With r2SCAN, we obtain for the gold tantalum selenide Au3TaSe4 in No. 215 (remark: doubtful: two programs disagree under PBEsol) a coefficient of linear expansion at 300 K averaged over the three principal axes of 11.60 10⁻⁶/K and a Grüneisen parameter at 300 K of 0.803.